DFT results

Q: What does r2SCAN give for tantalum ruthenium arsenide (TaRuAs) (space group Pnma, #62)?
A: The energy above hull is 84 meV/atom, the cohesive energy is 6.15 eV/atom, the states at Fermi level is 0.22 per eV per atom, the unenhanced Sommerfeld coefficient is 1.53 mJ/(mol K²), the density is 13.03 g/cm³ and the formation energy with spin-orbit coupling is -0.435 eV/atom.

Q: What does r2SCAN give for YPdGa intermetallic (space group Pnma, #62)?
A: The energy above hull is 0.0 meV/atom, the cohesive energy is 4.63 eV/atom, the states at Fermi level is 0.56 per eV per atom, the unenhanced Sommerfeld coefficient is 3.93 mJ/(mol K²) and the density is 7.49 g/cm³.

Task: estimate the r2SCAN result for rubidium barium bismuth oxide (Rb$_{2}$BaBi$_{2}$O$_{7}$) (space group I4/mmm, #139).
Answer: energy above hull 1 meV/atom, cohesive energy 3.92 eV/atom, states at Fermi level 0.19 per eV per atom, unenhanced Sommerfeld coefficient 5.4 mJ/(mol K²), density 6.81 g/cm³ and formation energy with spin-orbit coupling -1.508 eV/atom

Q: What does r2SCAN give for LiRh3Cd4 (space group I4/mmm)?
A: The energy above hull is 0.0 meV/atom, the cohesive energy is 3.01 eV/atom, the states at Fermi level is 0.33 per eV per atom, the unenhanced Sommerfeld coefficient is 6.32 mJ/(mol K²) and the density is 9.73 g/cm³.

Q: What does r2SCAN give for NbNiRu (space group Amm2)?
A: The energy above hull is 51 meV/atom, the cohesive energy is 6.03 eV/atom, the states at Fermi level is 0.76 per eV per atom, the unenhanced Sommerfeld coefficient is 5.34 mJ/(mol K²) and the density is 10.09 g/cm³.

Q: What does r2SCAN give for lanthanum iridium phosphide (LaIr$_{2}$P$_{2}$) (space group P4/nmm, #129)?
A: The energy above hull is 19 meV/atom, the cohesive energy is 6.12 eV/atom, the states at Fermi level is 0.37 per eV per atom, the unenhanced Sommerfeld coefficient is 4.35 mJ/(mol K²), the density is 11.43 g/cm³ and the formation energy with spin-orbit coupling is -1.121 eV/atom.

Task: estimate the r2SCAN result for Ba3Pt2Au3 (space group Cmcm).
Answer: energy above hull 57 meV/atom, cohesive energy 4.26 eV/atom, states at Fermi level 0.23 per eV per atom, unenhanced Sommerfeld coefficient 4.24 mJ/(mol K²), density 10.01 g/cm³ and formation energy with spin-orbit coupling -0.766 eV/atom

Q: What does r2SCAN give for Ir$_{2}$CuZn$_{3}$ intermetallic (space group Cmmm, #65)?
A: The energy above hull is 12 meV/atom, the cohesive energy is 3.98 eV/atom, the states at Fermi level is 0.16 per eV per atom, the unenhanced Sommerfeld coefficient is 2.22 mJ/(mol K²), the density is 13.45 g/cm³ and the formation energy with spin-orbit coupling is -0.207 eV/atom.

Task: estimate the r2SCAN result for Mn$_{2}$FeAl intermetallic (space group P4mm, #99).
Answer: energy above hull 76 meV/atom, cohesive energy 3.79 eV/atom, states at Fermi level 0.47 per eV per atom, unenhanced Sommerfeld coefficient 4.40 mJ/(mol K²) and density 5.96 g/cm³

Q: What does r2SCAN give for HfFe4Rh (space group F-43m)?
A: The energy above hull is 99 meV/atom, the cohesive energy is 5.29 eV/atom, the states at Fermi level is 0.69 per eV per atom, the unenhanced Sommerfeld coefficient is 9.78 mJ/(mol K²), the density is 10.33 g/cm³ and the formation energy with spin-orbit coupling is -0.219 eV/atom.

Task: estimate the r2SCAN result for Sc$_{11}$Co$_{4}$Al$_{9}$ intermetallic (space group Cmmm, #65).
Answer: energy above hull 0.0 meV/atom, cohesive energy 4.45 eV/atom, states at Fermi level 0.45 per eV per atom, unenhanced Sommerfeld coefficient 25.4 mJ/(mol K²) and density 3.76 g/cm³

Task: estimate the r2SCAN result for lithium iridium zinc germanide (Li$_{4}$Ir$_{2}$ZnGe) (space group P-4m2, #115).
Answer: energy above hull 57 meV/atom, cohesive energy 3.60 eV/atom, states at Fermi level 0.27 per eV per atom, unenhanced Sommerfeld coefficient 5.20 mJ/(mol K²), density 8.77 g/cm³ and formation energy with spin-orbit coupling -0.349 eV/atom

Q: What does r2SCAN+rVV10 give for tantalum nickel telluride (TaNi$_{2}$Te$_{3}$) (space group P2$_{1}$/m, #11)?
A: The energy above hull is 2 meV/atom, the cohesive energy is 4.66 eV/atom, the states at Fermi level is 0.38 per eV per atom, the unenhanced Sommerfeld coefficient is 5.28 mJ/(mol K²), the density is 8.28 g/cm³ and the formation energy with spin-orbit coupling is -0.374 eV/atom.

Q: What does r2SCAN give for ThNi2P2 (space group Pnma)?
A: The energy above hull is 0.0 meV/atom, the cohesive energy is 5.52 eV/atom, the states at Fermi level is 0.48 per eV per atom, the unenhanced Sommerfeld coefficient is 5.70 mJ/(mol K²), the density is 8.62 g/cm³ and the formation energy with spin-orbit coupling is -1.116 eV/atom.

Task: estimate the r2SCAN result for Zr4InPN2 (space group P-6m2).
Answer: energy above hull 56 meV/atom, cohesive energy 6.20 eV/atom, states at Fermi level 0.29 per eV per atom, unenhanced Sommerfeld coefficient 5.44 mJ/(mol K²) and density 6.83 g/cm³

Q: What does r2SCAN give for tantalum aluminum silicide (Ta$_{6}$AlSi) (space group Pm-3, #200)?
A: The energy above hull is 132 meV/atom, the cohesive energy is 7.22 eV/atom, the states at Fermi level is 1.28 per eV per atom, the unenhanced Sommerfeld coefficient is 24.16 mJ/(mol K²), the density is 13.95 g/cm³ and the formation energy with spin-orbit coupling is -0.229 eV/atom.